DFT results

Formula & Space group & Theory & Hole mass (at 6° from [101]) [m_e] \\
\hline
triclinic La$_6$CrSn$_2$S$_{14}$ & P1 & r2SCAN & 24 \\